According to DFT-r2SCAN, GaPOSe3 in P1, No. 1 has a formation energy of -0.76 eV per atom.
According to DFT-r2SCAN, NH4FrF2 in Pnma, No. 62 has an average volume per atom of 13.3 Å³ per atom.